Simulation summary

Crystal, Symmetry, System, Theory, CBM depth below vacuum [eV]
(010) Y₂Au₅F₂₁ surface, No. 13, "terminated by 2 F, with 2 F, Au, 2 F, Au₂F₄ and 2 F beneath, from the bulk band edges", DFT-HSE06, 7.51